First-principles data

[MS2] tetragonal MnCuGa2 [No. 123]: net moment = 2.50 μB per formula unit
[PBE] Cr5MnAs2 [P-4m2]: net moment = 0.75 μB per formula unit
[r²SCAN] trigonal SrGeTeO6 [No. 149]: net moment = 0.00 μB per formula unit
[PBEsol] tetragonal GdRh2In [No. 139] (remark: another spin order may be lower): net moment = 7.08 μB per formula unit
[r2SCAN+U+rVV10] trigonal RbNiAsCl6 [No. 149]: net moment = 2.00 μB per formula unit
[r²SCAN] cubic NaMn3O4 [No. 221]: net moment = 4.66 μB per formula unit
[PBEsol] hexagonal Mn2B5 [No. 194]: net moment = 0.00 μB per formula unit
[PBE] orthorhombic Li2NiF4 [No. 74]: net moment = 0.00 μB per formula unit